formula  symmetry  case  functional  remark  result
Y₈ZnAs₃Te₄  R3̄m, no. 166  -  r2SCAN+rVV10  -  band centre from the Fermi level (filled shells, As 4p) -3.13 eV; electrons per atom (filled shells, Te 5s) 1.6; band centre from the Fermi level (filled shells, Te 5s) -12.35 eV; electrons per atom (filled shells, Te 5p) 4.6; band centre from the Fermi level (filled shells, Te 5p) -3.98 eV
BaAg₂O₂  I4₁/amd, no. 141  -  r²SCAN  -  density 6.898 g/cm³; mean distance to the nearest neighbour 2.178 Å; lattice constant a 5.856 Å; lattice constant c 10.81 Å; mean distance from the Ag site to its 2 nearest neighbours 2.078 Å
Cd2In2O5  R3m  temperature: 300, mass of: O, mass: 26.9  Boltzmann equation in r2SCAN, with O's mass set to 26.9  -  share of the lattice thermal conductivity that is tunnelling between modes at 300 K by the Boltzmann equation in r2SCAN, with one element's mass changed 4.95 %; share of the heat-carrying phonons' scattering that is by four-phonon collisions at 300 K by the Boltzmann equation in r2SCAN, with one element's mass changed 16.8 %; free path beyond which half of the heat is carried at 300 K by the Boltzmann equation in r2SCAN, with one element's mass changed 17.6 nm; lattice thermal conductivity along a at 300 K by the Boltzmann equation in r2SCAN, with one element's mass changed 5.34 W/(m K); lattice thermal conductivity along b at 300 K by the Boltzmann equation in r2SCAN, with one element's mass changed 5.34 W/(m K); lattice thermal conductivity along c at 300 K by the Boltzmann equation in r2SCAN, with one element's mass changed 3.67 W/(m K)
Ca4Al6O13  I-43m  Mo substituting for Ca, 1 in 8  LDA  -  net spin moment of the cell 2 μB; largest spin moment on one atom 1.673 μB
α-SnS  Pnma, no. 62  -  r2SCAN+rVV10  -  elastic constant (C11) 52.9 GPa; elastic constant (C12) 15.8 GPa; elastic constant (C13) 18.9 GPa; elastic constant (C22) 85.1 GPa; elastic constant (C23) 34.7 GPa; elastic constant (C33) 36.9 GPa
BaNiZnGa2  P4/mmm  -  r²SCAN  -  electrons per atom (filled shells, Ga 4s) 1.5; band centre from the Fermi level (filled shells, Ga 4s) -6.29 eV; electrons per atom (filled shells, Ga 4p) 2.5; band centre from the Fermi level (filled shells, Ga 4p) -2.74 eV
WS₂ monolayer on a Rh(110) electrode  -  -  r2SCAN+rVV10  -  unrelaxed work of separation 1.81 J/m²; spacing 2.15 Å; work function of the contact 4.47 eV
KNaCuSi₄O₁₀  P1̄, no. 2  -  r²SCAN  -  mean electron effective mass 14.00 electron masses
ScGeO  P4/nmm, no. 129  -  HSE06  -  density of states within about 0.2 eV of the Fermi level 0.159 states/eV per atom
amorphous B₅₁N₄₁H₈ (mass density 2.849 g cm⁻³)  -  -  r2SCAN+rVV10  a learned potential made the glass; this method failed its lab check; its conductivities tend to be low  Allen-Feldman thermal conductivity at 300 K 1.99 W/(m K); thermal diffusivity at 300 K 0.832 mm²/s
CoRuIr₆  P4/mmm, no. 123  -  r²SCAN  -  field gradient Vzz (Co) 3.15 ×10²¹ V/m²; field gradient's asymmetry (Co) 0.39; quadrupole coupling size (Co) 32.0 MHz; highest NQR line (Co) 6.76 MHz; field gradient Vzz (Ru) 0.37 ×10²¹ V/m²
As₂Te₃(001) (C2/m) with a Sb₂TeSe₂(0001) (R3m) overlayer  -  -  r2SCAN+rVV10  -  work of separation 0.30 J/m²; shortest distance across 3.40 Å